Crystal	Space group	System	Theory	Remark	Result
AgKTe	P6_3/mmc, #194	-	r2SCAN+rVV10	-	average self-force constant of K 29 N/m; average self-force constant of Ag 54 N/m; average self-force constant of Te 84 N/m
glassy Ge14As41Se45	-	-	DFT-HSE06	a learned potential made the glass	calculated band gap (tail states excluded) 2.082 eV
Zr2Gd2O7 pyrochlore	-	gap: HSE06, wavelength: 589, thickness: 500	r2SCAN with independent particles and HSE06's gap, where absorption reaches 1 per μm	by direct transitions alone, 0.67 eV above the indirect gap	photon energy at α = 1 × 10⁴ cm⁻¹ 5.26 eV
In5TiZr4	P4/mmm, #123	-	DFT-r2SCAN	metallic, and in good metals electrons carry most of the heat	bulk-to-shear modulus ratio 1.82; P-wave velocity V_P 4.73 km s⁻¹; transverse wave speed c_T 2.67 km s⁻¹; average sound speed v_avg 2.97 km s⁻¹; Debye temp. 318 K; amorphous limit of the lattice thermal conductivity 0.73 W/(m K)
In4SnSb	P4mm	-	DFT-r2SCAN	-	E_f 0.0 eV per atom
Al8Mn4Tb	I4/mmm, #139	(101) surface, Al termination above Al and Mn2Al2 and, on the other side, TbMn2Al2 termination above Al	DFT-r2SCAN	-	avg. surface energy γ_s 1.64 J m-2; directionally averaged mean tensile surface stress f 0.1 N/m
Sr6CaHf(BO3)6	R-3	La on Sr's site, in the growth that favours it most	r2SCAN with HSE06 band edges	further charges may be stable	defect formation energy at the valence band maximum (q = +1) -3.58 eV
Zn4Se3S	R3m, #160	Se self-interstitial (Se_i)	DFT-HSE06	-	(0/1+) thermodynamic transition level above the valence band edge 0.35 eV; (0/1+) thermodynamic transition level below the conduction band edge 2.13 eV
rutile TiO2	-	electron carriers	r2SCAN + SOC	-	Seebeck coefficient S at T = 900 K and doping concentration 1e+18 cm⁻³ -864 μV/K; Seebeck coefficient S at T = 900 K and doping concentration 1e+19 cm⁻³ -666 μV/K; Seebeck coefficient S at T = 900 K and doping concentration 1e+20 cm⁻³ -468 μV/K; Seebeck coefficient S at T = 900 K and doping concentration 1e+21 cm⁻³ -272 μV/K
MnVF4	P21/c	-	r2SCAN+U	-	vib. free energy (50 K) 49 meV atom⁻¹; vib. free energy (100 K) 47 meV atom⁻¹; vib. free energy (200 K) 35 meV atom⁻¹; vib. free energy (298 K) 14 meV atom⁻¹; vib. free energy (600 K) -89 meV atom⁻¹; vib. free energy (1000 K) -283 meV atom⁻¹
KCo(HCO2)3	C2/c, #15	-	r2SCAN+U	-	stiffness matrix element C46 2.7 GPa
RhEu2H7	C2/c, #15	-	DFT-r2SCAN	-	density of electronic states at ε_F 0.11 per eV per atom